Computed values

Formula, Space group, Functional, Result
rhombohedral HfFeCo4Sn2, No. 166, r2SCAN, "volume of the conventional unit cell (hexagonal axes, 24 atoms) 340.8 Å³"
triclinic Ba2HfS5, No. 2, r2SCAN, volume of the conventional unit cell (Z = 4) 860.8 Å³
tetragonal KGaPb2, No. 123, r²SCAN+rVV10, volume of the conventional unit cell (8 atoms) 263.6 Å³; volume per atom 32.95 Å³
tetragonal BeHgSiSe4, No. 82, PBEsol, volume of the conventional unit cell (Z = 2) 321.3 Å³; volume per atom 22.95 Å³
rhombohedral CuAl4InO8, No. 160, SevenNet-0 (machine-learned potential), volume of the conventional unit cell (hexagonal axes) 435.2 Å³; number of formula units Z 3
Li5V3Te7O30, P1, r²SCAN+U, volume of the conventional unit cell 559.4 Å³; number of atoms in the cell 45
orthorhombic SnO2, No. 61, rigid-ion Morse (force field), volume of the conventional unit cell (24 atoms) 298.4 Å³
trigonal BeZn5Se2Te4, No. 156, HSE06, volume of the conventional unit cell (Z = 1) 310.7 Å³
chalcopyrite MgSiSb2, -, r2SCAN, volume of the conventional unit cell 483.3 Å³; number of formula units Z 4
hexagonal BP, No. 194, MS2, volume of the conventional unit cell 40.24 Å³; number of atoms in the cell 4
triclinic Y3Ni2Au2, No. 2, MACE-MPA-0 (machine-learned potential), volume of the conventional unit cell (Z = 1) 150.7 Å³; volume per atom 21.53 Å³
rhombohedral Cd7S5SeTe, No. 160, r2SCAN, volume of the conventional unit cell (hexagonal axes) 914.6 Å³; number of formula units Z 3; volume per atom 21.78 Å³
BaCu2Se2, P-3m1, GAM, volume of the conventional unit cell 127.2 Å³; number of atoms in the cell 5
CsCl-type CsH, Pm-3m, HSE06, volume of the conventional unit cell 56.28 Å³; number of formula units Z 1; volume per atom 28.14 Å³
trigonal Ga3AlN3As, No. 156, r²SCAN-L, volume of the conventional unit cell (8 atoms) 109.4 Å³
Nb2Te, P21/m, r²SCAN+D4, volume of the conventional unit cell 509.8 Å³; number of formula units Z 8
LiAl2, Fd-3m, r2SCAN, volume of the conventional unit cell 439.4 Å³; number of atoms in the cell 24; volume per atom 18.31 Å³
cubic Sc3Ga5O12, No. 230, HSE06, volume of the conventional unit cell (Z = 8) 1706 Å³
FrLiZnPo2, I-4m2, r2SCAN, volume of the conventional unit cell 348.5 Å³; number of atoms in the cell 10
tetragonal ordered GaP0.25As0.75, No. 115, GFN1-xTB (tight binding), volume of the conventional unit cell 189.1 Å³; number of atoms in the cell 8
tetragonal Ti4RuFe3, No. 139, MACE-MPA-0 (machine-learned potential), volume of the conventional unit cell (32 atoms) 429.1 Å³
tetragonal Hf3Ge2, No. 127, r2SCAN, volume of the conventional unit cell 187.4 Å³; number of atoms in the cell 10
tetragonal Zr2GeN4, No. 122, r2SCAN, volume of the conventional unit cell (Z = 4) 366.8 Å³; volume per atom 13.10 Å³
Nb18Sb11Te31, P3m1, r²SCAN+rVV10, volume of the conventional unit cell (Z = 1) 1549 Å³; volume per atom 25.82 Å³